r2SCAN+rVV10 run on GaRbSnTe3 (No. 63) finished: DOS at E_F = 0.057 per eV per atom
DFT (r2SCAN) run on Cu3NbO16P4 (No. 6) finished: DOS at E_F = 0.071 per eV per atom
r2SCAN+rVV10 run on Ba2Cu (No. 139) finished: DOS at E_F = 0.73 per eV per atom
DFT (r2SCAN) run on TaMo (Cmmm) finished: DOS at E_F = 0.70 per eV per atom